| compound | symmetry | functional | result |
|---|---|---|---|
| CsTlRuO4 | I-4 | r2SCAN+rVV10 | magnitude of the spin contribution to the ruthenium magnetic moment in the presence of SOC 0.79 Bohr magnetons; magnitude of the spin contribution to the oxygen magnetic moment in the presence of SOC 0.16 Bohr magnetons |
| LaCe2Rh2Pd2Si4 | Immm | r2SCAN | free-carrier plasma frequency 2.05 eV; rms electron group velocity at EF 2.19 ×10⁵ m/s; figure of merit ρ0λ 29.5 ×10⁻¹⁶ Ω m²; minimum plasma energy ħω_p 1.94 eV; ωp,max 2.20 eV; product of bulk resistivity and mean free path (ρ0λ) along the optimal axis 25.1 ×10⁻¹⁶ Ω m² |
| NaHg2IO6 | R-3 | r2SCAN | energy above the hull (EAH) 0.0 meV/atom; crystal binding energy relative to isolated atoms 2.68 eV per atom; calculated density 8.23 g/cm3; formation energy per atom including spin-orbit coupling -0.639 eV per atom |
| C5H3AgBrNO3S | C2/c | HSE06 | computed minimum direct band gap 3.98 eV; computed band gap with SOC 3.78 eV |